Calculated properties

Compound	Method	Remark	Index of refraction at 633 nm
amorphous Si58N30H12 at 2.165 g/cm³	r²SCAN with HSE06's shift	a learned potential made the glass; this method failed a lab check: refractive index	3.052
amorphous GeO2-doped Ga2O3 (16.5 mol% GeO2)	r²SCAN with HSE06's shift	a learned potential made the glass	1.895
amorphous Si52H28N20 at 2.289 g/cm³	r²SCAN with HSE06's shift	a learned potential made the glass; this method failed a lab check: refractive index	3.006
amorphous ZnO-In2O3-SnO2-Ga2O3 (molar ratio 57.3:17.7:20.7:4.3)	r²SCAN with HSE06's shift	a learned potential made the glass	2.086
amorphous Ga2O3-In2O3-ZnO (36 mol% Ga2O3 and 24 mol% In2O3, balance ZnO)	r²SCAN with HSE06's shift	a learned potential made the glass	2.002
amorphous Si53B28Na14Ti5 oxide	r²SCAN with HSE06's shift	a learned potential made the glass	1.493
amorphous In2O3-ZnO (46.2 mol% ZnO, balance In2O3)	r²SCAN with HSE06's shift	a learned potential made the glass	2.178